Simulation summary

1. Ir₃Ga (Fm3̄m): r2SCAN meta-GGA crystal density 18.35 g/cm3, average nearest-neighbour interatomic distance 2.668 Å, lattice parameter along the a axis 6.162 Å, average nearest-neighbor distance at the 8-coordinate Ir site 2.668 Å